First-principles data

| compound | functional | result |
|---|---|---|
| film of PtCoO2(01-12) on SiGe(110) | r2SCAN+rVV10 | minimum atom–atom distance between film and substrate 1.73 angstrom; dipole potential step across the interface 0.363 eV |
| film of SrMg(100) on YCuO2(11-20) | r2SCAN+rVV10 | minimum atom–atom distance between film and substrate 2.05 angstrom; dipole potential step across the interface 1.32 eV |
| P6222 CrSi2(10-10) on Fd-3m MgRh2O4(110) | r2SCAN+rVV10 | minimum atom–atom distance between film and substrate 1.69 angstrom |
| film of TmIn3(110) on BaCu2Se2(001) | r2SCAN+rVV10 | minimum atom–atom distance between film and substrate 2.60 angstrom; dipole potential step across the interface -1.38 eV |